First-principles data

| Compound | Space group | Functional | Remark | Result |
|---|---|---|---|---|
| B1 beryllium telluride | - | r2SCAN+rVV10 | - | conventional cell volume (Z = 4) 153.6 Å³ |
| Ag2 F6 Fe1 Li1 | Fm-3m | DFT-HSE06 | - | volume of the unit cell 490.4 Å³; number of atoms in the cell 40 |
| Eu1 O7 Ta1 Y2 | Cmcm | DFT-r2SCAN | - | unit cell volume 588.3 Å³; number of formula units Z 4 |
| P1 Ti2 | P-62m | revTPSS | - | volume of the conventional unit cell (9 atoms) 130.3 Å³ |
| Li4 O5 Se1 | C2/c | DFT-r2SCAN | - | unit cell volume 384.0 Å³; number of formula units Z 4 |
| GdBiCr2O6 | Pmn21 | DFT-r2SCAN | - | volume of the unit cell (20 atoms) 227.8 Å³ |
| Ho1 Ir2 | Fd-3m | LAK | - | volume of the unit cell (24 atoms) 434.9 Å³ |
| C3 N4 Nb2 Ti5 | R3m | DFT-r2SCAN | - | unit cell volume (hexagonal axes, Z = 3) 429.3 Å³ |
| Lu1 Si2 Zr2 | P4/mbm | DFT-r2SCAN | - | cell volume V (10 atoms) 194.4 Å³; volume per atom 19.44 Å³ |
| Ag3 As2 Ca3 P1 | P-6 | DFT-PBEsol | - | conventional cell volume (Z = 1) 180.9 Å³ |
| NaCuSe | P4/nmm | DFT-r2SCAN | - | cell volume V (6 atoms) 111.5 Å³; volume per atom 18.58 Å³ |
| Ca2 Cu1 Ge4 Zn3 | P-4m2 | DFT-r2SCAN | - | unit cell volume 186.4 Å³; number of atoms in the cell 10; volume per atom 18.64 Å³ |
| C15 ScAl2 | - | MACE-MPA-0 (machine-learned potential) | - | cell volume V (Z = 8) 438.9 Å³ |
| Fe8 Ni1 Y3 | R-3m | DFT-r2SCAN | - | unit-cell volume (hexagonal axes) 561.6 Å³; number of atoms in the cell 36; volume per atom 15.60 Å³ |
| V3O7 (trivanadium heptoxide) | C2/c | r2SCAN+U | - | unit cell volume 1469 Å³; number of atoms in the cell 120; volume per atom 12.24 Å³ |
| In2 Te1 | C2/m | MACE-MPA-0 (machine-learned potential) | doubtful | unit cell volume (Z = 4) 383.9 Å³ |
| Cd2 Mg1 O5 Zn2 | I-4m2 | SCAN+rVV10 | - | conventional cell volume (20 atoms) 267.0 Å³; volume per atom 13.35 Å³ |
| ScIn2YN4 | Pmm2 | DFT-r2SCAN | - | cell volume 127.7 Å³; number of formula units Z 1 |
| Mo1 Re1 S2 Te2 | Imm2 | DFT-PBEsol | - | unit cell volume (24 atoms) 512.0 Å³; volume per atom 21.33 Å³ |
| LiAlTe2O8 | C2/m | r2SCAN+D3(BJ) | - | cell volume V 290.3 Å³; number of atoms in the cell 24 |
| YCu3Ti4O12 | Im-3 | r2SCAN+U | - | volume of the conventional unit cell (Z = 2) 407.2 Å³; volume per atom 10.18 Å³ |
| Cs2Li4Br3Cl3 | I222 | LAK | - | unit cell volume (Z = 2) 659.2 Å³ |
| Mo1 N2 Ta1 | Pmm2 | DFT-r2SCAN | - | cell volume (4 atoms) 41.92 Å³ |
| Cu1 Hf5 Zn4 | P4/mmm | DFT-PBEsol | - | cell volume V 171.0 Å³; number of atoms in the cell 10; volume per atom 17.10 Å³ |